{"formula": "monoclinic VO2F", "sg": "Cc", "xc": "DFT (r2SCAN)", "formation energy [eV per atom]": -2.64}
{"formula": "trigonal Ca9In3O2", "sg": "P-3m1", "xc": "DFT (r2SCAN)", "formation energy [eV per atom]": -1.22}
{"formula": "triclinic Rh2GeS5", "sg": "P-1", "xc": "DFT (r2SCAN)", "formation energy [eV per atom]": -0.50}
{"formula": "triclinic Au4MoTe4", "sg": "P1", "xc": "r2SCAN+rVV10", "formation energy [eV per atom]": -0.07}
{"formula": "triclinic SrHfSe3", "sg": "P-1", "xc": "DFT (PBEsol)", "formation energy [eV per atom]": -1.55}
{"formula": "orthorhombic Ti3W4B8", "sg": "Imm2", "xc": "DFT (r2SCAN)", "formation energy [eV per atom]": -0.76}
{"formula": "monoclinic AgCuCdSnSe2S2", "sg": "C2", "case": "superlattice period 1 + 1", "xc": "MACE-MPA-0 (machine-learned potential)", "formation energy [eV per atom]": -0.37}
{"formula": "tetragonal MnPd5Zn4", "sg": "P4/mmm", "xc": "DFT (r2SCAN)", "formation energy [eV per atom]": -0.58}